crystal	space group	theory	computed band gap [eV]
InO	No. 139	PBEsol	0.59